DFT results

VZrP [Pnma] | SevenNet-l3i5 (machine-learned potential) | unit cell volume (12 atoms): 184.9 Å³ | volume per atom: 15.41 Å³